* orthorhombic Ta2O5 (space group #65): LDA conventional cell volume (Z = 2) 190.5 Å³, volume per atom 13.60 Å³